With AK13, we obtain for InGa3AlSb5 (space group R3m) an electron effective mass of 0.04 electron masses. Calculations on K5BiO5 (space group C2/m) with TASK yield an electron effective mass of 1.21 electron masses. Calculations on 4H-silicon carbide (+2.4% shear deformation between [1-100] and [0001]) with rMGGAC (remark: doubtful) yield an electron effective mass of 0.35 electron masses. When unstrained SiC (4H, P63mc) is measured, the electron mass is 0.4 m_e (per valley with 3 valleys, used for Richardson constant on (0001)). With optB86b-vdW, we obtain for ordered Zr0.5Ti0.5GeO4 (space group I-4) (remark: doubtful) an electron effective mass of 6.79 electron masses. With r2SCAN+rVV10, we obtain for CsCuPaTe3 (space group Cmcm) an electron effective mass of 7.40 electron masses. With HSE06 with spin-orbit coupling where it matters, over all directions, we obtain for GaSiO3 (space group I4_1/a) (carriers: electrons) an electron effective mass of 2.10 electron masses. Calculations on Zn2Cd2SSe2Te (space group Amm2) with DFT-PBEsol yield an electron effective mass of 0.07 electron masses. With DFT-r2SCAN, we obtain for Ba3CrN4 (space group Pnma) an electron effective mass of 1.60 electron masses. With sX-LDA, we obtain for SnTeSe4 (space group C2/m) (remark: doubtful) an electron effective mass of 0.29 electron masses. With DFT-r2SCAN, we obtain for CsAu(IO3)4 (space group C2) an electron effective mass of 5.80 electron masses. Calculations on NaAgCd2In2S6 (space group Pc) (2/2 SL) with DFT-r2SCAN yield an electron effective mass of 0.19 electron masses. Calculations on Rb3AuI2 (space group Immm) with HLE17 (remark: doubtful) yield an electron effective mass of 0.80 electron masses. Calculations on Fr2YbBr4 (space group I4/mmm) with r2SCAN+rVV10 yield an electron effective mass of 0.33 electron masses. With r2SCAN+rVV10, we obtain for Ba2SrNpS6 (space group P2_1/c) an electron effective mass of 3.80 electron masses. With DFT-r2SCAN, we obtain for In8NP7 (space group P-4m2) an electron effective mass of 0.04 electron masses. With r2SCAN+D3(BJ)-ATM, we obtain for Zn3Ga3SbAs2S3 (space group Cm) an electron effective mass of 0.15 electron masses. Calculations on RbAgCu2Cl4 (space group I222) with r2SCAN+rVV10 yield an electron effective mass of 0.57 electron masses. With rev-vdW-DF2, we obtain for W2Se3Te (space group P3m1) an electron effective mass of 0.48 electron masses. Calculations on Tl2Fe3S4 (space group Ibam) with DFT-r2SCAN yield an electron effective mass of 4.10 electron masses. Calculations on Pb4CdSe2Te3 (space group R3m) with DFT (LDA) yield an electron effective mass of 0.50 electron masses. Calculations on K2MnP2S7 (space group P-1) with r2SCAN+rVV10 yield an electron effective mass of 2.20 electron masses. With DFT-PBEsol, we obtain for ordered Na0.25Li0.75Cl0.75Br0.25 (space group Pm-3m) an electron effective mass of 0.41 electron masses. With DFT-r2SCAN, we obtain for SrCaF4 (space group R-3m) an electron effective mass of 0.55 electron masses. Calculations on ordered W0.25Mo0.75S2 (space group P-6m2) with GFN1-xTB (tight binding) (remark: doubtful: it relaxed to a cell whose proportions differ from the given one's by over 8%) yield an electron effective mass of 0.90 electron masses. With TASK, we obtain for Rb2Ca2AsSb (space group P4mm) an electron effective mass of 0.85 electron masses. With DFT-r2SCAN, we obtain for CePaAsN2 (space group I4mm) an electron effective mass of 16.00 electron masses. With DFT-r2SCAN, we obtain for PbNpBO6 (space group C2) an electron effective mass of 45.00 electron masses. Calculations on CsBaVS4 (space group P2_1/m) with r2SCAN+rVV10 yield an electron effective mass of 3.80 electron masses. Calculations on ordered Sr0.5Ca0.5SnO3 (space group Pmc2_1) with DFT-r2SCAN yield an electron effective mass of 0.40 electron masses. With DFT-r2SCAN, we obtain for InNpO4 (space group Cmmm) an electron effective mass of 3.40 electron masses. Calculations on AuCrF6 (space group R-3) with r2SCAN+U yield an electron effective mass of 14.00 electron masses. With DFT-r2SCAN, we obtain for LaFeN3 (space group C2/m) an electron effective mass of 2.80 electron masses.